compound & space group & functional & result \\
\hline
Mg2OSe & Pmmn & DFT-r2SCAN & rms displacement at 298 K (Mg, a) 0.092 Å; rms displacement at 298 K (Mg, b) 0.081 Å; rms displacement at 298 K (Mg, c) 0.096 Å; rms displacement at 298 K (O, a) 0.078 Å; rms displacement at 298 K (O, b) 0.066 Å; rms displacement at 298 K (O, c) 0.078 Å \\
Cu2Al2SeS3 & C2 & DFT-r2SCAN & rms displacement at 298 K (Se, a) 0.094 Å; rms displacement at 298 K (Se, b) 0.086 Å; rms displacement at 298 K (Se, c) 0.090 Å; rms displacement at 298 K (S, a) 0.088 Å; rms displacement at 298 K (S, b) 0.089 Å; rms displacement at 298 K (S, c) 0.089 Å \\